{"compound": "monoclinic Ag2In2GeSe6", "space_group": "Cc, #9", "method": "r2SCAN+rVV10", "bulk modulus [GPa]": 34.6}
{"compound": "monolayer GaSe on Nb(100)", "method": "r2SCAN+rVV10 with HSE06 band edges", "remark": "the sheet didn't stay whole; this method failed a lab check: a barrier's change between two contacts, against spectra", "n-type Schottky barrier [eV]": 1.718, "p-type Schottky barrier [eV]": 1.269}
{"compound": "La6WO12", "space_group": "R-3", "method": "DFT-r2SCAN", "total (electronic + ionic) dielectric constant": 26}
{"compound": "tetragonal La4GeAs2", "space_group": "I-42d, #122", "method": "r2SCAN+rVV10", "principal component of the electric field gradient at the lanthanum site [×10²¹ V/m²]": -6.74, "EFG asymmetry parameter η at the La site": 0.36, "absolute value of eQV_zz/h at the lanthanum nucleus [MHz]": 33.6, "highest-frequency La NQR line [MHz]": 7.10, "principal component of the electric field gradient at the germanium site [×10²¹ V/m²]": 2.57, "EFG asymmetry parameter η at the Ge site": 0.00}
{"compound": "YRh3Cu2", "space_group": "P6/mmm", "method": "DFT-r2SCAN", "shear modulus [GPa]": 67.1, "Young's modulus [GPa]": 178, "Poisson's ratio": 0.32, "crystallographic density Dx [g/cm^3]": 9.18, "bulk modulus [GPa]": 167, "universal elastic anisotropy index": 0.06}
{"compound": "tetragonal MgCdSi2As4", "space_group": "I-4, #82", "system": "Sm dopant on a Cd site (SmCd)", "method": "r2SCAN with HSE06 band edges", "ZPL (h⁺ capture at q = 0) [eV]": 1.65, "Franck–Condon shift for hole capture at charge 0 [eV]": 0.29, "mean phonon energy ħω for hole capture at q = 0 [meV]": 15, "classical NMP hole-capture barrier (initial charge state 0) [eV]": 1.58, "Eem (radiative h⁺ capture, initial charge 0) [eV]": 1.36, "emission bandwidth at 300 K for hole capture by a center of charge 0 [eV]": 0.29}
{"compound": "orthorhombic NaBi3O4I2", "space_group": "Amm2, #38", "method": "r2SCAN shifted to the HSE06 gap + spin-orbit coupling", "static refractive index n(0)": 2.46, "high-frequency dielectric constant": 6.07, "589 nm refractive index": 2.71, "birefringence in the long-wavelength limit": 0.187, "Δn(589 nm)": 0.295, "direct-transition absorption onset at α = 1 × 10⁴ cm⁻¹ [eV]": 2.27}
{"compound": "monoclinic Sr3P14", "space_group": "P21/c, #14", "system": "O dopant on a P site (OP), atomic position 4e: 0.25, 0.0, 0.68", "method": "DD-RSH-CAM", "(−2/−3) defect level above the top of the valence band [eV]": 2.30, "(−2/−3) defect level below the bottom of the conduction band [eV]": 0.45}